{"compound": "SrMg₅As₄", "space_group": "P2/m, #10", "method": "r2SCAN+rVV10", "cell volume V (Z = 1) [Å³]": 230.4}
{"compound": "CsAsS₂O₈", "space_group": "P1, #1", "method": "r2SCAN+rVV10", "cell volume V (12 atoms) [Å³]": 198.5, "volume per atom [Å³]": 16.54}
{"compound": "Pt₂GeSi₂", "space_group": "I4/mmm, #139", "method": "MACE-MPA-0 (machine-learned potential)", "remark": "doubtful: it relaxed to a cell whose proportions differ from the given one's by over 8%", "cell volume V [Å³]": 167.5, "number of formula units Z": 2}
{"compound": "Ti₄AlN₅", "space_group": "C2/m, #12", "method": "MACE-MPA-0 (machine-learned potential)", "cell volume V (20 atoms) [Å³]": 188.2}
{"compound": "Zn₃Cu", "space_group": "P6₃/mmc, #194", "method": "r2SCAN+rVV10", "cell volume V (Z = 2) [Å³]": 104.5}
{"compound": "NaNSiO", "space_group": "R3m, #160", "method": "MACE-MPA-0 (machine-learned potential)", "cell volume V (hexagonal axes) [Å³]": 210.7, "number of formula units Z": 3}
{"compound": "KGe₂N₃", "space_group": "C2/c, #15", "method": "r2SCAN", "cell volume V [Å³]": 1323, "number of atoms in the cell": 96}
{"compound": "ordered Zr₀.₂₅Hf₀.₇₅O₂", "space_group": "C2/m, #12", "method": "optB88-vdW", "cell volume V (24 atoms) [Å³]": 306.7}
{"compound": "MnPt₅", "space_group": "P4/mmm, #123", "method": "PBEsol", "remark": "not the ground state", "cell volume V [Å³]": 88.20, "number of formula units Z": 1}
{"compound": "Mg5BeNiO8", "space_group": "Immm", "method": "r2SCAN+rVV10", "cell volume V [Å³]": 272.4, "number of formula units Z": 2, "volume per atom [Å³]": 9.079}
{"compound": "CoCuSb", "space_group": "F-43m", "method": "PBEsol", "cell volume V (Z = 4) [Å³]": 196.5, "volume per atom [Å³]": 16.38}
{"compound": "vanadium ditelluride", "space_group": "P1̄, #2", "method": "r2SCAN+rVV10", "cell volume V (12 atoms) [Å³]": 317.4}
{"compound": "Ni₇PtAs₂", "space_group": "I4/mmm, #139", "method": "r2SCAN", "cell volume V (Z = 2) [Å³]": 252.4, "volume per atom [Å³]": 12.62}
{"compound": "Cd₃Si₈C₈", "space_group": "P3̄m1, #164", "method": "r2SCAN", "cell volume V [Å³]": 693.1, "number of atoms in the cell": 57}
{"compound": "beta-AlGaO₃", "method": "MACE-MPA-0 (machine-learned potential)", "cell volume V [Å³]": 207.9, "number of formula units Z": 4}
{"compound": "ordered Zr₀.₇₅Ti₀.₂₅S₂", "space_group": "R3̄m, #166", "method": "r2SCAN+D3(BJ)", "cell volume V (hexagonal axes) [Å³]": 806.6, "number of atoms in the cell": 36, "volume per atom [Å³]": 22.41}